Formula & Symmetry & Theory & Result \\
\hline
ZrPa8S17 & C2/m, monoclinic & DFT (r2SCAN) & ρ × λ (worst axis) 127 ×10⁻¹⁶ Ω m²; spin polarization of the current 100 % \\
InTi3N & C2/m, monoclinic & DFT (r2SCAN) & ρ × λ (worst axis) 27.7 ×10⁻¹⁶ Ω m² \\
SnTa3C2 & P63/mmc, hexagonal & DFT (r2SCAN) & ρ × λ (worst axis) 17.4 ×10⁻¹⁶ Ω m² \\
Ca2Bi4Sb & I4/mmm & r2SCAN+rVV10 & ρ × λ (worst axis) 18.6 ×10⁻¹⁶ Ω m² \\
Sc10Ge6C & P-31m, trigonal & DFT (r2SCAN) & ρ × λ (worst axis) 44.8 ×10⁻¹⁶ Ω m² \\
In3Zr5S & P63/mcm, hexagonal & DFT (r2SCAN) & ρ × λ (worst axis) 39.6 ×10⁻¹⁶ Ω m² \\
Rh3Ca2Sb & R-3m, rhombohedral & DFT (r2SCAN) & ρ × λ (worst axis) 19.6 ×10⁻¹⁶ Ω m² \\
AgPt5Si & P4/mmm, tetragonal & DFT (r2SCAN) & ρ × λ (worst axis) 8.68 ×10⁻¹⁶ Ω m² \\